OsZnBa$_2$O$_6$ in Fm$\bar{3}$m, cubic
functional: r²SCAN
Curie temperature: 147 K
magnetic transition temperature (MFA): 193 K
Weiss constant θ: 193 K
bandwidth of the spin-wave dispersion: 71 meV

Ti$_2$CaO$_4$ in I4$_1$/a, tetragonal
functional: r2SCAN+U
G: 36 GPa
modulus of elasticity in tension: 99 GPa

Sn$_{12}$GaCa$_3$ in P4/mmm, tetragonal
functional: r²SCAN
zz component of the Ga electric-field-gradient tensor in its principal axis system: 0.84 ×10²¹ V/m²
EFG asymmetry (Ga): 0.00
Ga quadrupolar coupling constant C$_Q$ (absolute value): 3.46 MHz
max. NQR freq. (Ga): 1.73 MHz

NbTaAsP$_3$ in P1, triclinic
functional: SevenNet-0 (machine-learned potential)
highest phonon frequency at q = 0 for the cell used in the calculation: 326.0 cm^-1
mixing energy relative to TaNbAs$_4$ and TaNbP$_4$ in the Cm structure: -17.19 meV atom⁻¹

YAlCO in P63mc
functional: r²SCAN
remark: signs depend on the cell's orientation
piezoelectric coefficient d$_{15}$: -1.6 pC/N
piezoelectric coefficient d$_{31}$: -3.9 pC/N
piezoelectric coefficient d$_{33}$: 9.8 pC/N

O$_{0.5714}$Al$_{0.2857}$Mg$_{0.1429}$ glass, Te on the Al site, averaged over sites, E$_F$ = E$_{VBM}$, μ_Te from trigonal Te, μ_Al from fcc Al
functional: r²SCAN
remark: the same calculation in HSE06 failed its lab check; a learned potential made the glass
formation energy in charge state +3: 4.63 eV
formation energy in charge state +2: 5.07 eV
formation energy in charge state +1: 5.15 eV
formation energy in charge state 0: 8.11 eV

C12H14N4O5 in P-1
functional: r2SCAN+rVV10
electron effective mass: 15.00 m_e

ZnY$_2$B$_2$ in Cmmm, orthorhombic
functional: r²SCAN
density of states at the Fermi energy: 0.57 per eV per atom

NiCo$_2$Fe$_2$Ir in P2$_1$, monoclinic, (2+2) SL
functional: PBEsol
electronic DOS in a window of about ±0.4 eV centered on the Fermi energy: 1.376 states/eV per atom
spin polarisation of the electronic states near the Fermi level: -9.01 %
maximum local spin moment: 2.352 Bohr magnetons

CoSr$_2$F$_6$ in P2$_1$/c, monoclinic
functional: r2SCAN+U
remark: without LO-TO splitting
highest Γ-point phonon frequency: 442 cm^-1

Sn$_2$In$_3$Ag$_4$ in C2/m, monoclinic
functional: r²SCAN
partial DOS of Ag 4d states at E$_F$ per eV and Ag atom: 0.062
partial DOS of In 5s states at E$_F$ per eV and In atom: 0.14
partial DOS of In 5p states at E$_F$ per eV and In atom: 0.34
partial DOS of Sn 5s states at E$_F$ per eV and Sn atom: 0.095
partial DOS of Sn 5p states at E$_F$ per eV and Sn atom: 0.48

LaMn3 in Pm
functional: r²SCAN
formation energy per atom: 0.11 eV per atom

Ni$_4$Y$_3$Ge$_4$ in Immm, orthorhombic
functional: r²SCAN
worst-axis resistivity scaling figure of merit ρ$_0$ × λ: 24.0 ×10⁻¹⁶ Ω m²

BaO in P63/mmc
functional: r²SCAN
B/G ratio: 2.40
longitudinal elastic wave velocity (v$_l$): 4.39 km s⁻¹
transverse sound velocity: 2.27 km s⁻¹
average speed of sound: 2.54 km s⁻¹
Debye temperature θ$_D$: 274 K
minimum phonon thermal conductivity: 0.65 W/(m·K)
observed: BaO (rock salt, Fm-3m): longitudinal speed of sound 4.489 km/s (280 K, adiabatic, Hill average of single-crystal constants, ultrasonic pulse), transverse speed of sound 2.43 km/s (polycrystal), Debye temperature 291.6 K (298 K, from elastic constants, Hill average of single-crystal constants)

PdRb$_2$I$_2$Cl$_4$ in I4/mmm, tetragonal
functional: r2SCAN+rVV10
formation energy per atom: -1.30 eV per atom

VMgCuO$_4$ in Cmcm, orthorhombic
functional: HSE06
computed energy band gap: 2.64 eV

AlPb$_4$Sb$_3$O$_{13}$ in R3m, rhombohedral
functional: r2SCAN shifted to the HSE06 gap
refractive index n (λ → ∞): 2.20
ε$_{inf}$: 4.84
refractive index at 589 nm: 2.29
birefringence in the long-wavelength limit: 0.025
Δn at 589 nm: 0.022
energy at which direct absorption first reaches 1 per micrometre: 3.07 eV

Mo$_2$ScZn$_3$O$_8$ in P$\bar{1}$, triclinic
functional: derived from Berry phases for the Born charges (r2SCAN+U)
largest principal value of Z*(Mo): 5.70 e

ZnLiAsO$_4$ in I$\bar{4}$, tetragonal
functional: HSE06
lowest zone-center optical phonon frequency (negative if imaginary): 170.2 cm^-1

film of P6$_3$/mmc SrCuAs (10$\bar{1}$0) on C2/m Ga$_2$O$_3$ (100)
functional: r2SCAN+rVV10
interface separation energy: 0.559 J/m^2
shortest distance across the interface: 2.06 Å
dipole potential step across the interface: -0.581 eV

AcCaPTe in R3m, rhombohedral
functional: r2SCAN+rVV10 shifted to the HSE06 gap
computed blueshift of the absorption onset from the bandgap: 0.56 eV
energy at which direct absorption first reaches 10 per micrometre: 2.29 eV
direct absorption coefficient at 589 nm: 0.00 per μm
η$_{max}$ of an ideal 0.5 μm thick solar cell (direct transitions only): 13.5 %

NaSm2CuS4 in Cmcm, No. 63
functional: r²SCAN
hole effective mass along the a axis: 0.44 m_e
c-axis hole mass m$_h$,c: 1.7 m_e
hole mass along the b-axis: 11 m_e

CaBiO$_4$CF in Pcca, orthorhombic
functional: HSE06
computed energy band gap: 4.04 eV

Y$_7$LuO$_{12}$ in I2$_1$2$_1$2$_1$, orthorhombic, p-type conduction
functional: r2SCAN + SOC
remark: The holes are so heavy that they may hop rather than move in bands, which the calculation assumes
600 K Seebeck coefficient when doped to 1e+18 carriers per cubic centimeter: 763 uV/K
600 K Seebeck coefficient when doped to 1e+19 carriers per cubic centimeter: 565 uV/K
600 K Seebeck coefficient when doped to 1e+20 carriers per cubic centimeter: 367 uV/K
600 K Seebeck coefficient when doped to 1e+21 carriers per cubic centimeter: 170 uV/K